| crystal | symmetry | system | theory | remark | result |
|---|---|---|---|---|---|
| PbNb2O6 | C2/m | - | HSE06 hybrid DFT | - | calculated bandgap 3.84 eV |
| monoclinic ZrSe2Br2 | C2/m, no. 12 | - | r2SCAN+D3(BJ) | - | m_e* 0.75 m₀ |
| monoclinic AuCrSe4 | P2/m, no. 10 | at 600 kelvin | r2SCAN meta-GGA | - | 50% quantile of the κ_L-weighted phonon frequency distribution 52 cm^-1; 90% quantile of the κ_L-weighted phonon frequency distribution 97 cm^-1 |
| hexagonal PaPtBe | P6_3/mmc, no. 194 | - | r2SCAN meta-GGA | - | color coordinate L* 78; CIE 1976 a* coordinate 2; CIE b* 3; chroma (C*_ab) 3 |
| amorphous (SiO2)0.844(P2O5)0.156 | - | - | r2SCAN meta-GGA | a learned potential made the glass | ε(0) 4.228 |
| Zr2VMn3 | P63/mmc | - | r2SCAN meta-GGA | - | V NQCC (absolute value) 0.276 MHz; highest zero-field quadrupole resonance frequency of the V nuclei 0.059 MHz; principal component of the electric field gradient at the manganese site 3.23 ×10²¹ V/m²; asymmetry parameter η of the Mn EFG tensor 0.77; Mn NQCC (absolute value) 25.8 MHz; highest zero-field quadrupole resonance frequency of the Mn nuclei 7.08 MHz |
| orthorhombic Mg3Nb2O8 | Cmce, no. 64 | Ti(Nb) | r2SCAN with HSE06 band edges | - | emission bandwidth at 300 K for electron capture by a center of charge 0 0.69 eV |
| tetragonal MgCd4S5 | I-4, no. 82 | - | r2SCAN meta-GGA | - | powder d_eff 8.90 pm/V; largest nonlinear optical coefficient d with fundamental and second harmonic polarised in the same direction 12.2 pm/V; Miller's delta 0.135 pm/V |
| monoclinic Fe3(HPO4)4·4H2O | P2_1/c, no. 14 | - | r2SCAN+U | - | magnetic moment 0.00 μ_B/atom |
| orthorhombic C6H4CrErNO6 | P2_12_12_1, no. 19 | - | r2SCAN+rVV10 | - | nearest-neighbour bond length d(H–C) 1.08 Å; nearest-neighbour bond length d(C–O) 1.25 Å; nearest-neighbour bond length d(N–C) 1.34 Å; nearest-neighbour C–C distance 1.38 Å; nearest-neighbour bond length d(Cr–O) 1.58 Å; nearest-neighbour bond length d(Er–O) 2.24 Å |
| tetragonal Li2RaSiS4 | I-42m, no. 121 | - | r2SCAN meta-GGA | - | in-plane (ab) hole effective mass 1.2 m₀; effective mass of holes in the c direction 1.2 m₀ |
| triclinic C44H24N4 | P-1, no. 2 | - | r2SCAN+rVV10 | - | nearest-neighbour bond length d(C–H) 1.08 Å; nearest-neighbour bond length d(C–N) 1.16 Å; nearest-neighbour C–C distance 1.36 Å |
| monoclinic SnSeS | C2/m, no. 12 | at 600 kelvin | r2SCAN+rVV10 | - | median speed of heat-carrying phonons along the lowest-κ direction 1.3 km s⁻¹; median lifetime of phonons carrying heat along the worst-conducting direction 38 ps |
| hexagonal NaU3O8 | P-62m, no. 189 | - | HSE06 hybrid DFT | - | calculated bandgap 3.24 eV |
| FePd2Ag | R3m | - | r2SCAN meta-GGA | - | color coordinate L* 80; CIE 1976 a* coordinate 1; CIE b* 4; chroma (C*_ab) 4 |
| monoclinic FeAs2O6 | C2/m, no. 12 | - | r2SCAN+U | - | energy separation to the next valence band of the same spin 1.44 eV |
| monoclinic Sc6C3S2 | C2/m, no. 12 | - | r2SCAN meta-GGA | - | atomic volume 16.3 Å^3/atom |
| Mg4Sb2O9 | P-3c1 | at 600 K | r2SCAN meta-GGA | - | 50% quantile of the κ_L-weighted phonon frequency distribution 79 cm^-1; 90% quantile of the κ_L-weighted phonon frequency distribution 152 cm^-1 |
| tetragonal Sr5CaRu3H18 | I-4m2, no. 119 | - | r2SCAN meta-GGA | - | reaction energy for H2 evolution 2.08 eV per molecule; first-stage gravimetric H2 release capacity 1.89 % |
| monoclinic PbFe2(AsO4)2(OH)2 | C2/m, no. 12 | - | r2SCAN+U shifted to the HSE06 gap | - | absorption threshold for vertical transitions at α = 1 μm⁻¹ 3.39 eV; calculated blueshift of the absorption onset from the bandgap 0.17 eV; absorption threshold for vertical transitions at α = 10 μm⁻¹ 3.62 eV; α_dir(589 nm) 0.00 per μm; photovoltaic efficiency limit of a 0.5 μm film from direct optical transitions 1.7 % |
| PdNi2Al | P4/mmm | at 7.5 GPa | revTPSS | - | N(E) within ~0.2 eV of E_F 0.718 states/eV per atom; ⟨v_F⟩ 2.968 10⁵ m/s; electron spin polarization in an energy window around E_F -52.60 %; maximum site-projected spin moment 0.344 μB |
| trigonal Zr3IBr7 | P3m1, no. 156 | - | r2SCAN+rVV10 | - | nearest-neighbour bond length d(Zr–Br) 2.67 Å; nearest-neighbour bond length d(Zr–I) 2.90 Å |
| cubic BaTe | Pm-3m, no. 221 | p-type transport | r2SCAN with spin–orbit coupling | The undoped crystal's own electrons and holes change the coefficient by 10 μV/K or more up to 10¹⁸ per cm³ at 900 K, and the second set's often at heavier doping and lower temperature too. Those values hang on the gap, and on giving electrons and holes the same relaxation time. r2SCAN usually makes a gap too narrow. HSE06 gives these bands a gap of 1.42 eV | thermopower S with 1e+18 carriers/cm³ at 300 K 485 μV/K; thermopower S with 1e+19 carriers/cm³ at 300 K 291 μV/K; thermopower S with 1e+20 carriers/cm³ at 300 K 130 μV/K; thermopower S with 1e+21 carriers/cm³ at 300 K 46 μV/K |
| hexagonal GdCd3 | P6_3/mmc, no. 194 | - | r2SCAN meta-GGA | - | atomic volume 23.6 Å^3/atom |